Computed values

Task: estimate the r2SCAN meta-GGA result for Mg4 Si1 (P-421c).
Answer: unit cell volume (10 atoms) 216.3 Å³

Q: What does r2SCAN meta-GGA give for Ba1 Hf1 S4 (C2/c)?
A: The unit cell volume is 716.4 Å³ and the number of atoms in the cell is 24.

Task: estimate the r2SCAN meta-GGA result for Pd6 Tl1 Zr1 (P4/mmm).
Answer: unit cell volume 130.5 Å³, number of atoms in the cell 8 and volume per atom 16.31 Å³

Task: estimate the MACE-MPA-0 (machine-learned potential) result for Al2 Bi1 La1 O6 (P4/mmm).
Answer: unit cell volume (Z = 1) 111.0 Å³